DFT results

Crystal, Symmetry, Method, Result
KAg2Cl3, "Cmcm, #63", r2SCAN+rVV10, field gradient Vzz (K) -1.25 ×10²¹ V/m²; field gradient's asymmetry (K) 0.65; quadrupole coupling size (K) 1.82 MHz; highest NQR line (K) 0.974 MHz; field gradient Vzz (Ag) -6.30 ×10²¹ V/m²; field gradient's asymmetry (Ag) 0.73
NdPt3B, "P4mm, #99", r²SCAN, field gradient Vzz (B) -0.72 ×10²¹ V/m²; field gradient's asymmetry (B) 0.00; quadrupole coupling size (B) 0.705 MHz; highest NQR line (B) 0.353 MHz
RbGdBeF6, "P21/m, #11", r²SCAN, field gradient Vzz (Rb) 1.58 ×10²¹ V/m²; field gradient's asymmetry (Rb) 0.47; quadrupole coupling size (Rb) 5.09 MHz; highest NQR line (Rb) 2.63 MHz; field gradient Vzz (Gd) 7.87 ×10²¹ V/m²; field gradient's asymmetry (Gd) 0.63
LaAg3F6, "P21/c, #14", r²SCAN, field gradient Vzz (La) -3.16 ×10²¹ V/m²; field gradient's asymmetry (La) 0.28; quadrupole coupling size (La) 15.7 MHz; highest NQR line (La) 3.34 MHz